Calculated properties

crystal & symmetry & system & functional & share of the lattice thermal conductivity that is tunnelling between modes at 300 K by the Boltzmann equation in a learned potential, with one element's mass changed [%] & share of the heat-carrying phonons' scattering that is by four-phonon collisions at 300 K by the Boltzmann equation in a learned potential, with one element's mass changed [%] & free path beyond which half of the heat is carried at 300 K by the Boltzmann equation in a learned potential, with one element's mass changed [nm] & lattice thermal conductivity along a at 300 K by the Boltzmann equation in a learned potential, with one element's mass changed [W/(m K)] & lattice thermal conductivity along b at 300 K by the Boltzmann equation in a learned potential, with one element's mass changed [W/(m K)] & lattice thermal conductivity along c at 300 K by the Boltzmann equation in a learned potential, with one element's mass changed [W/(m K)] \\
\hline
SnBaCs$_{2}$Te$_{4}$ & P2$_{1}$/c & temperature: 300, mass of: Cs, mass: 39.1 & Boltzmann equation in PET-MAD, on a structure that the potential relaxed and DFT didn't, with Cs's mass set to 39.1 & 36.10 & 9.1 & 11.9 & 0.30 & 0.29 & 0.30 \\